DFT results

According to r2SCAN+rVV10, 2H-VSe2 (remark: other calculations of this phase find no net moment) has a net magnetic moment of 1.00 μB/formula unit.
At the PBE+U level, Mg2TiFe3O8 (space group #15) shows a net magnetic moment of 0.00 μB/formula unit.
At the AM05 level, CsCl-type LuPd shows a net magnetic moment of 0.00 μB/formula unit.
At the HSE06 level, aluminate sodalite Sr4Al6O12Se shows a net magnetic moment of 0.00 μB/formula unit.
At the r2SCAN level, Li2CrO2 (space group P-3m1) (remark: not the ground state) shows a net magnetic moment of 2.94 μB/formula unit.
According to PBEsol, ScAgSb2 (space group #129) has a net magnetic moment of 0.00 μB/formula unit.
At the LDA (VWN) level, Sr2RuPbO6 (space group #87) (remark: another spin order may be lower) shows a net magnetic moment of 2.19 μB/formula unit.
At the r2SCAN level, Na2YF6 (space group P-62m) shows a net magnetic moment of 1.00 μB/formula unit.
According to PBE, RhCo3 (space group #65) (remark: another spin order may be lower) has a net magnetic moment of 5.76 μB/formula unit.
At the r2SCAN+rVV10 level, GdAgGe (space group #189) (remark: in its own antiferromagnetic order) shows a net magnetic moment of 0.00 μB/formula unit.
According to r2SCAN, VMn3Ru4 (space group #47) has a net magnetic moment of 10.31 μB/formula unit.
According to r2SCAN, Mg3N2 (space group #38) has a net magnetic moment of 0.00 μB/formula unit.